DFT results

Compound, Symmetry, System, Method, Remark, Result
alpha-GeSe, Pnma, Ge on Se's site, r2SCAN+rVV10 with HSE06 band edges, further charges may be stable, "0–0 transition energy for electron capture starting from charge state 0 0.79 eV; lattice reorganization energy λ (e⁻ capture, initial q = 0) 0.17 eV; mean phonon energy ħω for electron capture at q = 0 17 meV; lower bound on the Huang–Rhys factor S for electron capture in charge state 0 9.6; classical nonradiative multiphonon (NMP) barrier for electron capture in charge state 0 0.57 eV; E_em (radiative e⁻ capture, initial charge 0) 0.62 eV"
O6 Pb2 Ti1 Zr1, #160, antimony atom occupying a titanium lattice site (Sb_Ti), DD-RSH-CAM, -, "zero-phonon energy for hole capture at a centre of charge 0 3.00 eV; Franck–Condon relaxation energy on hole trapping by the 0 charge state 0.83 eV; average phonon energy ⟨ħω⟩ for hole trapping at a defect of charge 0 81 meV; spectral width of the emission at room temperature (h⁺ capture, initial q = 0) 0.64 eV"
O1 Se3 Te1, #1, "selenium vacancy (V_Se), site 1a at 0.12 0.56 0.36", r2SCAN+rVV10 with HSE06 band edges, "further charges may be stable; From another starting structure this defect rearranged the whole cell, so a lower form exists, its energies are upper limits, and its levels may be wrong", "0–0 transition energy for electron capture starting from charge state +2 1.48 eV; lattice reorganization energy λ (e⁻ capture, initial q = +2) 0.88 eV; mean phonon energy ħω for electron capture at q = +2 10 meV; lower bound on the Huang–Rhys factor S for electron capture in charge state +2 89.2; classical nonradiative multiphonon (NMP) barrier for electron capture in charge state +2 0.10 eV; E_em (radiative e⁻ capture, initial charge +2) 0.60 eV"
zinc-blende GaAs, F-43m, K on Ga's site, DD-RSH-CAM, further charges may be stable, 0–0 transition energy for electron capture starting from charge state 0 0.82 eV; mean phonon energy ħω for electron capture at q = 0 19 meV
Ag2 Be1 Se4 Si1, #82, silicon-on-selenium antisite (Si_Se), r2SCAN with HSE06 band edges, further charges may be stable, zero-phonon energy for hole capture at a centre of charge -1 1.31 eV; Franck–Condon relaxation energy on hole trapping by the -1 charge state 0.16 eV; average phonon energy ⟨ħω⟩ for hole trapping at a defect of charge -1 40 meV; lower bound on the HR factor for hole capture at charge -1 4.2; classical NMP hole-capture barrier (initial charge state -1) 2.00 eV; emission peak energy for radiative hole capture in charge state -1 1.15 eV
Ga4SnS7, Pc, S on Sn's site, r2SCAN with HSE06 band edges, -, zero-phonon energy for hole capture at a centre of charge -1 1.78 eV; Franck–Condon relaxation energy on hole trapping by the -1 charge state 1.41 eV; average phonon energy ⟨ħω⟩ for hole trapping at a defect of charge -1 11 meV; lower bound on the HR factor for hole capture at charge -1 133.5; classical NMP hole-capture barrier (initial charge state -1) 0.02 eV
Hf1 O7 Si2 Sn1, #5, "fluorine atom occupying an oxygen lattice site (F_O), site 4c at 0.14 0.19 0.26", r2SCAN with HSE06 band edges, -, "zero-phonon energy for hole capture at a centre of charge 0 2.68 eV; Franck–Condon relaxation energy on hole trapping by the 0 charge state 1.52 eV; average phonon energy ⟨ħω⟩ for hole trapping at a defect of charge 0 36 meV; classical NMP hole-capture barrier (initial charge state 0) 0.22 eV; emission peak energy for radiative hole capture in charge state 0 1.16 eV; spectral width of the emission at room temperature (h⁺ capture, initial q = 0) 0.71 eV"
Nb2 O13 Se4, #7, "oxygen vacancy (V_O), site 2a at 0.59 0.1 0.33", r2SCAN with HSE06 band edges, further charges may be stable, "zero-phonon energy for hole capture at a centre of charge 0 1.92 eV; Franck–Condon relaxation energy on hole trapping by the 0 charge state 0.99 eV; average phonon energy ⟨ħω⟩ for hole trapping at a defect of charge 0 66 meV; classical NMP hole-capture barrier (initial charge state 0) 0.21 eV; emission peak energy for radiative hole capture in charge state 0 0.92 eV; spectral width of the emission at room temperature (h⁺ capture, initial q = 0) 0.65 eV"
Bi2 Ca1 O4, #12, "nitrogen atom occupying an oxygen lattice site (N_O), site 4i at 0.18 0 0.32", r2SCAN with HSE06 band edges, -, "0–0 transition energy for electron capture starting from charge state 0 1.62 eV; lattice reorganization energy λ (e⁻ capture, initial q = 0) 1.04 eV; mean phonon energy ħω for electron capture at q = 0 37 meV; lower bound on the Huang–Rhys factor S for electron capture in charge state 0 28.1; classical nonradiative multiphonon (NMP) barrier for electron capture in charge state 0 0.08 eV"
Ag2 Ga2 S1 Se3, #5, "selenium vacancy (V_Se), site 4c at 0.24 0.24 0.27", r2SCAN with HSE06 band edges, -, zero-phonon energy for hole capture at a centre of charge -1 1.30 eV; Franck–Condon relaxation energy on hole trapping by the -1 charge state 0.23 eV; average phonon energy ⟨ħω⟩ for hole trapping at a defect of charge -1 22 meV; lower bound on the HR factor for hole capture at charge -1 10.6; classical NMP hole-capture barrier (initial charge state -1) 1.23 eV; emission peak energy for radiative hole capture in charge state -1 1.07 eV
Ba1 N2 O2 Si2, #60, potassium atom occupying a barium lattice site (K_Ba), r2SCAN with HSE06 band edges, further charges may be stable, "0–0 transition energy for electron capture starting from charge state 0 3.65 eV; lattice reorganization energy λ (e⁻ capture, initial q = 0) 1.01 eV; mean phonon energy ħω for electron capture at q = 0 84 meV; lower bound on the Huang–Rhys factor S for electron capture in charge state 0 12.1; classical nonradiative multiphonon (NMP) barrier for electron capture in charge state 0 1.72 eV; E_em (radiative e⁻ capture, initial charge 0) 2.64 eV"
rhombohedral YOF, R-3m, interstitial Fe, r2SCAN with HSE06 band edges, further charges may be stable, "0–0 transition energy for electron capture starting from charge state +2 3.97 eV; lattice reorganization energy λ (e⁻ capture, initial q = +2) 1.01 eV; mean phonon energy ħω for electron capture at q = +2 55 meV; lower bound on the Huang–Rhys factor S for electron capture in charge state +2 18.4; classical nonradiative multiphonon (NMP) barrier for electron capture in charge state +2 2.18 eV; E_em (radiative e⁻ capture, initial charge +2) 2.96 eV"
Cd4 Mg1 Te5, #119, magnesium vacancy (V_Mg), r2SCAN+rVV10 with HSE06 band edges, further charges may be stable, "0–0 transition energy for electron capture starting from charge state -1 1.12 eV; lattice reorganization energy λ (e⁻ capture, initial q = -1) 0.37 eV; mean phonon energy ħω for electron capture at q = -1 15 meV; lower bound on the Huang–Rhys factor S for electron capture in charge state -1 24.7; classical nonradiative multiphonon (NMP) barrier for electron capture in charge state -1 0.37 eV; E_em (radiative e⁻ capture, initial charge -1) 0.74 eV"
chalcopyrite CuInSe2, -, indium interstitial (In_i), r2SCAN with HSE06 band edges, further charges may be stable, "0–0 transition energy for electron capture starting from charge state +2 0.44 eV; lattice reorganization energy λ (e⁻ capture, initial q = +2) 0.16 eV; mean phonon energy ħω for electron capture at q = +2 24 meV; classical nonradiative multiphonon (NMP) barrier for electron capture in charge state +2 0.13 eV; E_em (radiative e⁻ capture, initial charge +2) 0.28 eV; free-to-bound emission linewidth at room temperature (electron capture in charge state +2) 0.22 eV"
P1 S4 Y1, #142, "cerium atom occupying an yttrium lattice site (Ce_Y), site 8b at 0 0.25 0.12", r2SCAN with HSE06 band edges, -, "0–0 transition energy for electron capture starting from charge state +1 2.28 eV; lattice reorganization energy λ (e⁻ capture, initial q = +1) 0.29 eV; mean phonon energy ħω for electron capture at q = +1 56 meV; lower bound on the Huang–Rhys factor S for electron capture in charge state +1 5.2; classical nonradiative multiphonon (NMP) barrier for electron capture in charge state +1 3.33 eV; E_em (radiative e⁻ capture, initial charge +1) 1.98 eV"
Ag2 Ga2 Se3 Te1, #5, tellurium vacancy (V_Te), r2SCAN+rVV10 with HSE06 band edges, -, "0–0 transition energy for electron capture starting from charge state 0 0.73 eV; lattice reorganization energy λ (e⁻ capture, initial q = 0) 0.93 eV"